| Crystal | Space group | Method | Result |
|---|---|---|---|
| zinc-blende CuBr | - | PBEsol, at 300 K with vibrations, on the crystal relaxed again in that | unit cell volume (8 atoms) 176.2 Å³; volume per atom 22.03 Å³ |
| SnPbSi6 | R3m | GFN1-xTB (tight binding) | volume of the conventional unit cell (hexagonal axes) 591.1 Å³; number of formula units Z 3; volume per atom 24.63 Å³ |
| GaSb | - | LAK | unit cell volume 246.2 Å³; number of atoms in the cell 8; volume per atom 30.78 Å³ |
| In$_5$SbSe$_9$ | No. 157 | LDA | unit cell volume 376.6 Å³; number of atoms in the cell 15 |
| AgPS3 | Immm | PET-OMat-S (machine-learned potential) | cell volume (20 atoms) 560.7 Å³; volume per atom 28.03 Å³ |
| MgPd2Cu | P4/mmm | OFR2 | conventional cell volume 56.33 Å³; number of formula units Z 1; volume per atom 14.08 Å³ |
| SnGe$_{12}$Si$_3$ | No. 156 | HISS | unit-cell volume 360.9 Å³; number of formula units Z 1 |
| LaK$_2$RbBr$_6$ | No. 146 | PBEsol | unit-cell volume (hexagonal axes) 1216 Å³; number of atoms in the cell 30 |